First-principles data

HSE06 run on B1 LaN finished: unit cell volume (Z = 4) = 147.8 Å³